* SeTeZn₂ (space group P4̄m2, #115): HSE06 theoretical band gap 1.94 eV [measured: ZnSe0.5Te0.5 (alloy, F-43m): band gap = 2.12 eV]
* Al₆Ga₂Mn (space group P6̄2m, #189): r2SCAN mean Bader basin volume (Mn) 19.7 Å³, mean Bader basin volume (Ga) 23.1 Å³, mean Bader basin volume (Al) 12.4 Å³
* Ni₅S₂Sn (space group I4/mmm, #139): r2SCAN+rVV10 formation energy -0.33 eV/atom
* FeNiSb₂Ti₂ (space group R3m, #160), electrons as charge carriers: r2SCAN + SOC (remark: The undoped crystal's own electrons and holes change the coefficient by 10 μV/K or more up to 10¹⁹ per cm³ at 900 K, and the second set's often at heavier doping and lower temperature too. Those values hang on the gap, and on giving electrons and holes the same relaxation time. HSE06 gives these bands a gap of 1.50 eV) Seebeck coefficient at 300 K (doping 1e+18 per cm³) -751 μV/K, Seebeck coefficient at 300 K (doping 1e+19 per cm³) -553 μV/K, Seebeck coefficient at 300 K (doping 1e+20 per cm³) -357 μV/K, Seebeck coefficient at 300 K (doping 1e+21 per cm³) -176 μV/K
* BF₃ (space group P2₁/c, #14): G₀W₀@r2SCAN theoretical least direct gap by G0W0 with spin-orbit coupling 14.68 eV, theoretical excess of the least direct gap over the band gap by G0W0 with spin-orbit coupling 0.18 eV
* CoNi₄Pd₃ (space group I4/mmm, #139): r2SCAN + SOC orbital moments (spins along c, Co) 0.076 μB, orbital moments (spins along c, Ni) 0.066 μB, orbital moments (spins along a, Co) 0.079 μB, orbital moments (spins along a, Ni) 0.067 μB
* MgSn2Se4 (space group C2): r2SCAN+rVV10 elastic constant (C46) -0.8 GPa
* AlCoMg₃₀O₃₂ (space group P4/mmm, #123): Boltzmann equation in r2SCAN+U mean width of the phonons, as a share of their frequency, in r2SCAN+U at 300 K 0.8 %
* K3CeDy3S8 (space group R-3m): r2SCAN+rVV10 hole mass (in the ab plane) 0.94 m_e, hole mass (along c) 12 m_e
* Br₄Cu₂KLi (space group I222, #23): PBEsol+D3 lowest optical phonon at the zone centre (negative if imaginary) 13.78 cm⁻¹
* BaS₃Si (space group C2/c, #15), at 300 K: r2SCAN+rVV10 lattice thermal conductivity 1.1 W/(m K), isotopically pure lattice thermal conductivity 1.2 W/(m K), lattice thermal conductivity in 100 nm grains 0.75 W/(m K), lattice thermal diffusivity 0.93 mm²/s, isochoric heat capacity 1.24 MJ/(m³ K), heat capacity weighted anharmonic linewidth percent of frequency 3.4
* AsCrSe₄Zr₂ (space group C2/m, #12): r2SCAN+rVV10 volume 22.9 Å³/atom